First-principles data

Crystal, Symmetry, System, Theory, Result, expt.
intermetallic NbRuCu, "I4mm, tetragonal", -, PBEsol, elastic tensor component C13 157.2 GPa; elastic tensor component C33 359.4 GPa; elastic tensor component C44 79.41 GPa; Poisson's ratio (Voigt–Reuss–Hill average) 0.376, -
intermetallic MgNbCo₂, "P4/mmm, tetragonal", -, HSEsol, elastic tensor component C13 55.10 GPa; elastic tensor component C33 163.6 GPa; elastic tensor component C44 73.74 GPa; highest spin magnetic moment among all atomic sites 1.561 μB; Poisson's ratio (Voigt–Reuss–Hill average) 0.201; longitudinal sound velocity vl (polycrystalline) 5.572 km s⁻¹, -
intermetallic V₃Re₂Al, "P4/mmm, tetragonal", -, PBEsol, elastic tensor component C13 171.6 GPa; elastic tensor component C33 277.6 GPa; elastic tensor component C44 124.5 GPa; highest spin magnetic moment among all atomic sites 0.509 μB; Poisson's ratio (Voigt–Reuss–Hill average) 0.287; longitudinal sound velocity vl (polycrystalline) 5.826 km s⁻¹, -
intermetallic Pd₂AlGa, "P4/mmm, tetragonal", -, HSE06, elastic tensor component C13 145.0 GPa; elastic tensor component C33 204.0 GPa; elastic tensor component C44 68.65 GPa; Poisson's ratio (Voigt–Reuss–Hill average) 0.372; longitudinal sound velocity vl (polycrystalline) 4.995 km s⁻¹; polycrystalline transverse sound velocity 2.257 km s⁻¹, -
intermetallic TaCuZn₂, "P4mm, tetragonal", -, PBEsol, "elastic tensor component C13 120.5 GPa; elastic tensor component C33 168.9 GPa; elastic tensor component C44 106.2 GPa; Drude plasma energy ħω_p averaged over directions 6.112 eV; Drude ħω_p (ab-plane component) 6.653 eV; ħω_p,c 4.854 eV", -
intermetallic Mg₂Y, "I4/mmm, tetragonal", -, LDA, elastic tensor component C13 35.74 GPa; elastic tensor component C33 58.54 GPa; elastic tensor component C44 43.30 GPa; Poisson's ratio (Voigt–Reuss–Hill average) 0.251; longitudinal sound velocity vl (polycrystalline) 4.942 km s⁻¹; polycrystalline transverse sound velocity 2.851 km s⁻¹, -
intermetallic Mn₂RuAl₃, "P4/mmm, tetragonal", -, PBEsol, elastic tensor component C13 146.1 GPa; elastic tensor component C33 202.7 GPa; elastic tensor component C44 116.9 GPa; highest spin magnetic moment among all atomic sites 2.076 μB; Poisson's ratio (Voigt–Reuss–Hill average) 0.294; longitudinal sound velocity vl (polycrystalline) 6.539 km s⁻¹, -
CoPbF6, R-3, -, r²SCAN, elastic tensor component C13 26.41 GPa; elastic tensor component C33 74.04 GPa; elastic tensor component C44 42.11 GPa; highest spin magnetic moment among all atomic sites 2.744 μB; Poisson's ratio (Voigt–Reuss–Hill average) 0.153; longitudinal sound velocity vl (polycrystalline) 3.180 km s⁻¹, -
Ba4BiTe2Br, I4/mmm, -, r²SCAN, elastic tensor component C13 8.47 GPa; elastic tensor component C33 57.03 GPa; elastic tensor component C44 10.61 GPa; Poisson's ratio (Voigt–Reuss–Hill average) 0.253; longitudinal sound velocity vl (polycrystalline) 3.066 km s⁻¹; polycrystalline transverse sound velocity 1.764 km s⁻¹, -
BiSF, "P6₃mc, hexagonal", -, r2SCAN+D3(BJ), elastic tensor component C13 45.25 GPa; elastic tensor component C33 58.19 GPa; elastic tensor component C44 12.31 GPa; Poisson's ratio (Voigt–Reuss–Hill average) 0.355, -
CsRbLi₂Se₂ (cesium rubidium lithium selenide), "P4mm, tetragonal", -, PBEsol, elastic tensor component C13 14.05 GPa; elastic tensor component C33 28.65 GPa; elastic tensor component C44 9.74 GPa; Poisson's ratio (Voigt–Reuss–Hill average) 0.248; longitudinal sound velocity vl (polycrystalline) 3.085 km s⁻¹; polycrystalline transverse sound velocity 1.785 km s⁻¹, -
Ga₂ZnIr₂Co₂Fe, "P4/mmm, tetragonal", 2:2 superlattice, LDA, elastic tensor component C13 198.3 GPa; elastic tensor component C33 342.4 GPa; elastic tensor component C44 132.7 GPa; highest spin magnetic moment among all atomic sites 2.771 μB; local orbital moment on the most magnetic species 0.062 μB; Poisson's ratio (Voigt–Reuss–Hill average) 0.317, -
CaMg₂P₂ (calcium magnesium phosphide), "P-3m1, trigonal", -, LDA, elastic tensor component C13 33.39 GPa; elastic tensor component C33 105.7 GPa; elastic tensor component C44 52.26 GPa; Poisson's ratio (Voigt–Reuss–Hill average) 0.211; longitudinal sound velocity vl (polycrystalline) 7.189 km s⁻¹; polycrystalline transverse sound velocity 4.352 km s⁻¹, -
gamma-MoC, -, -, r²SCAN, elastic tensor component C13 165.7 GPa; elastic tensor component C33 889.2 GPa; elastic tensor component C44 262.0 GPa; Poisson's ratio (Voigt–Reuss–Hill average) 0.220; longitudinal sound velocity vl (polycrystalline) 8.973 km s⁻¹; polycrystalline transverse sound velocity 5.374 km s⁻¹, "MoC (phase not stated): Poisson's ratio 0.2038 (298 K, sample density 7.60 g/cm3, not fully dense)"
ScZr2Mg, I-4m2, -, PBEsol, "elastic tensor component C13 55.88 GPa; elastic tensor component C33 113.2 GPa; elastic tensor component C44 45.70 GPa; Drude plasma energy ħω_p averaged over directions 3.216 eV; Drude ħω_p (ab-plane component) 3.394 eV; ħω_p,c 2.827 eV", -
intermetallic IrNi, "I4₁/amd, tetragonal", -, PBEsol, elastic tensor component C13 237.1 GPa; elastic tensor component C33 505.9 GPa; elastic tensor component C44 187.6 GPa; Poisson's ratio (Voigt–Reuss–Hill average) 0.295; longitudinal sound velocity vl (polycrystalline) 5.500 km s⁻¹; polycrystalline transverse sound velocity 2.965 km s⁻¹, -